Calculated properties

Task: estimate the PBEsol result for the hafnium titanium niobium nitride Hf2Ti2NbN5 (space group Imm2, No. 44).
Answer: conventional cell volume (Z = 2) 209.2 Å³

Q: What does PBE give for w-boron nitride (space group P63mc, No. 186)?
A: The cell volume is 23.82 Å³ and the number of atoms in the cell is 4.

Q: What does r2SCAN give for SrMg2Pt2 intermetallic (space group I4/mmm, No. 139)?
A: The volume of the conventional unit cell is 215.8 Å³, the number of formula units Z is 2 and the volume per atom is 21.58 Å³.

Task: estimate the HSE06 result for Be2GeSiAs4 (space group I-4, No. 82).
Answer: unit cell volume 308.3 Å³ and number of formula units Z 2

Task: estimate the BLYP result for the calcium zinc oxide CaZn5O6 (space group P3m1, No. 156).
Answer: cell volume V (Z = 1) 163.7 Å³

Q: What does r2SCAN give for Mn4Fe2Si5Ge (space group Imm2)?
A: The unit-cell volume (24 atoms) is 330.1 Å³.

Task: estimate the PBEsol result for SrAgZn2In intermetallic (space group Imm2, No. 44).
Answer: volume of the unit cell (10 atoms) 219.9 Å³

Task: estimate the PBEsol result for Ru7GeSi6 (space group P4/mmm, No. 123).
Answer: cell volume 175.1 Å³ and number of atoms in the cell 14

Q: What does PBEsol give for the mercury lead tin selenide HgPbSnSe3 (space group P3m1, No. 156)?
A: The volume of the conventional unit cell is 154.7 Å³, the number of atoms in the cell is 6 and the volume per atom is 25.79 Å³.

Q: What does r2SCAN+D3 give for the europium palladium silicide EuPd2Si2 (space group I4/mmm, No. 139)?
A: The volume of the conventional unit cell (Z = 2) is 174.5 Å³.

Task: estimate the r2SCAN result for Cd3MgSeTe3 (space group Pmm2, No. 25).
Answer: volume of the conventional unit cell 265.4 Å³, number of formula units Z 1 and volume per atom 33.18 Å³

Task: estimate the r2SCAN result for InB3SbAs3 (space group Pm, No. 6).
Answer: conventional cell volume 144.2 Å³ and number of formula units Z 1

Task: estimate the r2SCANh result for the magnesium vanadium oxide MgVO2 (space group R-3m, No. 166).
Answer: unit cell volume (hexagonal axes) 114.4 Å³ and number of atoms in the cell 12

Q: What does BEEF-vdW give for the cesium cadmium tin chloride Cs2CdSnCl6 (space group Fm-3m, No. 225)?
A: The unit cell volume (40 atoms) is 1355 Å³.

Q: What does r2SCAN+rVV10 give for TaNCl (space group Pmmn, No. 59)?
A: The conventional cell volume (6 atoms) is 103.7 Å³.

Q: What does r2SCAN give for Y2Cu2Au intermetallic (space group P4/mbm, No. 127)?
A: The cell volume V (Z = 2) is 198.3 Å³.

Task: estimate the r2SCAN-L result for RuSi (ruthenium monosilicide) (space group Pnma, No. 62).
Answer: unit cell volume 109.0 Å³, number of atoms in the cell 8 and volume per atom 13.62 Å³

Q: What does PBEsol give for GaIn6P2As5 (space group R3m, No. 160)?
A: The unit cell volume (hexagonal axes, Z = 3) is 1116 Å³ and the volume per atom is 26.58 Å³.

Q: What does OFR2 give for WIr3 intermetallic (space group Pm-3m, No. 221)?
A: The cell volume is 57.66 Å³ and the number of atoms in the cell is 4.

Task: estimate the LDA result for FePtPdNi5 intermetallic (space group P4/mmm, No. 123).
Answer: unit cell volume (Z = 1) 90.88 Å³

Q: What does r2SCAN+rVV10 give for the silver indium antimonide Ag5InSb (space group P4/mmm, No. 123)?
A: The cell volume (Z = 1) is 140.2 Å³ and the volume per atom is 20.03 Å³.

Q: What does HSE06 give for RuIr intermetallic (space group Pmma, No. 51)?
A: The unit-cell volume (Z = 2) is 54.29 Å³ and the volume per atom is 13.57 Å³.

Q: What does r2SCAN+rVV10 give for Mg3SbP (space group R-3, No. 148)?
A: The conventional cell volume (hexagonal axes) is 717.6 Å³ and the number of formula units Z is 6.

Task: estimate the rVV10 result for HfO2 (hafnium oxide) (space group Pa-3, No. 205).
Answer: cell volume (Z = 4) 140.7 Å³